DFT results

Calculations on FeC2 (iron dicarbide) (Pmmn, no. 59) with LDA yield a total magnetic moment per formula unit of 0.37 μB. Calculations on GdZr6MoO16 (I422) with r2SCAN yield a total magnetic moment per formula unit of 0.00 μB. With HSE06+D3, we obtain for HgAs2O6 (P-31m, no. 162) a total magnetic moment per formula unit of 0.00 μB. With PBEsol, we obtain for Sc2Ti3Ir (R-3m, no. 166) (remark: another spin order may be lower) a total magnetic moment per formula unit of 2.38 μB. Calculations on Ru2Co3Ni3 (P-4m2, no. 115) with LDA (remark: another spin order may be lower) yield a total magnetic moment per formula unit of 3.90 μB. With r²SCAN+U, we obtain for EuCu(SeO3)2 (C2/c) a total magnetic moment per formula unit of 6.0 μB. With PBE, we obtain for LiBaAuBiP (P4/nmm, no. 129) a total magnetic moment per formula unit of 0.00 μB. Calculations on Ba4Cr2WMoO12 (R-3m, no. 166) with r²SCAN+U yield a total magnetic moment per formula unit of 0.00 μB. Calculations on MoSbO5 (P2_1/c, no. 14) with r²SCAN+U yield a total magnetic moment per formula unit of 0.00 μB. With PBEsol, we obtain for Ni3Fe2Co3 (Pm, no. 6) (remark: doubtful: the run may have ended in a false, metastable or unconverged electronic or spin state; another spin order may be lower) a total magnetic moment per formula unit of 5.66 μB. With r²SCAN+U, we obtain for PbCo2(PO4)2(OH)2 (C2/m, no. 12) a total magnetic moment per formula unit of 0.00 μB. Calculations on VSe2 (vanadium(IV) selenide) (Pa-3, no. 205) with PBE+D3(BJ) (remark: doubtful) yield a total magnetic moment per formula unit of 2.99 μB. With r²SCAN+U, we obtain for LaMnRhO4 (Pnma) a total magnetic moment per formula unit of 0.00 μB. With r²SCAN+U, we obtain for WSi2O6 (C2/c, no. 15) (remark: the magnetic order is undecided) a total magnetic moment per formula unit of 2.00 μB. Calculations on NbNiB2 (Pnma, no. 62) with r2SCAN yield a total magnetic moment per formula unit of 0.00 μB. With r2SCAN, we obtain for CsRbAlF6 (P3m1, no. 156) a total magnetic moment per formula unit of 1.00 μB.